rock-salt potassium bromide (Fm-3m) by r2SCAN+D4 → volume of the unit cell 284.8 Å³, number of formula units Z 4
FeK2NiO4 (I-4) by r2SCAN+U → volume of the unit cell 245.0 Å³, number of formula units Z 2
CdHgS6Zn4 (P3m1) by DFT-LDA → volume of the unit cell (Z = 1) 245.6 Å³
Ni8Ge3Si (Imm2) by MACE-MPA-0 (machine-learned potential) → volume of the unit cell 279.8 Å³, number of formula units Z 2, volume per atom 11.66 Å³
yttrium tantalate (P-4m2) by GGA-PBEsol → volume of the unit cell (6 atoms) 67.56 Å³
As2Sc3Se (Immm) by r2SCAN meta-GGA → volume of the unit cell (Z = 2) 245.6 Å³
Hg5S3Te2 (R3m) by r2SCAN meta-GGA → volume of the unit cell (hexagonal axes) 888.8 Å³, number of formula units Z 3
MoSi2V (P2/m) by GGA-PBEsol → volume of the unit cell 53.54 Å³, number of formula units Z 1
europium thioaluminate (Cccm) by r2SCAN meta-GGA → volume of the unit cell 646.8 Å³, number of atoms in the cell 28
PbZnSeTe (P3m1) by WC → volume of the unit cell (4 atoms) 125.2 Å³
AlTa5 (Cmmm) by SevenNet-l3i5 (machine-learned potential) (remark: doubtful: it relaxed to a cell whose proportions differ from the given one's by over 8%) → volume of the unit cell 214.4 Å³, number of formula units Z 2
CuNbRu2 (P4/mmm) by GGA-PBEsol → volume of the unit cell (Z = 1) 55.10 Å³, volume per atom 13.77 Å³
SrMg2FeH8 (P-3m1) by GGA-PBE → volume of the unit cell (12 atoms) 114.9 Å³
Zr7In (Fm-3m) by r2SCAN meta-GGA → volume of the unit cell (Z = 4) 735.0 Å³, volume per atom 22.97 Å³
Al5P4As (I-4) by PET-OMat-S (machine-learned potential) → volume of the unit cell 427.4 Å³, number of formula units Z 2
AcCdOP (R-3m) by r2SCAN meta-GGA → volume of the unit cell (hexagonal axes) 536.4 Å³, number of atoms in the cell 24, volume per atom 22.35 Å³
YAlGe (P-6m2) by GAM (remark: doubtful: it relaxed to a cell whose proportions differ from the given one's by over 8%) → volume of the unit cell 59.03 Å³, number of formula units Z 1
CdS2Zn (P63mc) by MACE-MPA-0+D3(BJ) (machine-learned potential) → volume of the unit cell 178.1 Å³, number of formula units Z 2
Br2Cl4Cs2S (I4/mmm) by WC → volume of the unit cell 539.8 Å³, number of formula units Z 2
La3P2 (R-3m) by PET-OMAD-S (machine-learned potential) → volume of the unit cell (hexagonal axes) 456.1 Å³, number of formula units Z 3, volume per atom 30.41 Å³
BRuY (P-62m) by PET-MAD-S 1.6 (machine-learned potential) → volume of the unit cell 136.9 Å³, number of formula units Z 3, volume per atom 15.21 Å³
CuHfLiSn4Zr (Pmm2) by GGA-PBEsol → volume of the unit cell 157.1 Å³, number of atoms in the cell 8
HfTi3Zr4N2 (Fmmm) by GGA-PBEsol → volume of the unit cell 657.2 Å³, number of atoms in the cell 40
As2Cl2Zn (R-3m) by r2SCAN+D4 → volume of the unit cell (hexagonal axes, 15 atoms) 356.6 Å³
Cu2MgSe4Si (Pmn21) by r2SCAN meta-GGA → volume of the unit cell 351.2 Å³, number of atoms in the cell 16
Al3CuGaInO8 (R3m) by MACE-MPA-0 (machine-learned potential) → volume of the unit cell (hexagonal axes, 42 atoms) 441.1 Å³, volume per atom 10.50 Å³
AlAs4Ga3InP (Cm) by MACE-MPA-0 (machine-learned potential) → volume of the unit cell 482.3 Å³, number of atoms in the cell 20, volume per atom 24.11 Å³
Ba4ClSbTe2 (I4/mmm) by HSE06 hybrid DFT → volume of the unit cell (Z = 2) 678.8 Å³
In4Se8Sn (R3m) by PET-OMAD-S (machine-learned potential) → volume of the unit cell (hexagonal axes, 39 atoms) 1043 Å³
MgMnPt2 (Cmmm) by BEEF-vdW → volume of the unit cell 126.6 Å³, number of atoms in the cell 8
Cd2Cu4S2Se6SiSn (Cm) by GGA-PBEsol → volume of the unit cell 709.0 Å³, number of formula units Z 2, volume per atom 22.16 Å³
AsBaPt3 (Cmcm) by MACE-MPA-0 (machine-learned potential) → volume of the unit cell (20 atoms) 417.1 Å³, volume per atom 20.85 Å³